Computed values

Calculations on intermetallic Ba2CaAu4Sn3 (P-4m2, No. 115) with DFT-r2SCAN yield a colour CIELAB (L*) of 79, a colour CIELAB (a*) of -1, a colour CIELAB (b*) of 4 and a colour CIELAB (C*) of 4.
Calculations on LaNiAs2 (lanthanum nickel arsenide) (P4/nmm, No. 129) ((001)-plane biaxial strain: +2%, cell clamped out of plane) with DFT-PBEsol yield a density of states within about 0.2 eV of the Fermi level of 0.749 states/eV per atom, an energy relative to the unstrained cell of 9.391 meV/atom and a mean in-plane stress, positive in tension of 3.625 GPa.